Q: What does r2SCAN give for Ir6Zn5Ge (space group Cmmm)?
A: The modulus of rigidity is 100 GPa, the Young's modulus of elasticity is 263 GPa, the ν is 0.31, the volumetric mass density is 15.8 g/cm³, the bulk modulus of elasticity is 236 GPa and the universal anisotropy is 0.25.